| Compound | Symmetry | System | Method | Percentage ratio of third-order to harmonic forces under classical thermal sampling | Four-phonon percentage of the total scattering rate of heat-carrying phonons | Percentage contribution of tunneling to thermal conductivity |
|---|---|---|---|---|---|---|
| monazite-type LaAsO4 | - | at 600 K | r2SCAN | 22 | 17 | 33 |
| L12 Mn3Ge | Pm-3m | at 300 K | r2SCAN | 16 | 11 | 1 |
| Ca2CrNbO6 | P21/c, #14 | at 300 K | r2SCAN+U | 14 | 8 | 8 |
| CaY2Si2S8 | Cc, #9 | at 300 K | r2SCAN | 16 | 19 | 54 |
| TiO(IO3)2 | Cmc21 | at 300 K | r2SCAN+rVV10 | 16 | 12 | 11 |
| Sr2BiInO6 | P21/c, #14 | at 300 K | r2SCAN | 17 | 10 | 13 |
| ZnScGaO4 | Imma, #74 | at 600 K | r2SCAN | 23 | 9 | 12 |
| tetragonal SmVO4 | I41/amd, #141 | at 300 K | r2SCAN | 14 | 6 | 3 |